DFT results

Task: estimate the GW (G₀W₀@HSE06) result for Sn2HfSiO6 (R3).
Answer: calculated band gap 3.6 eV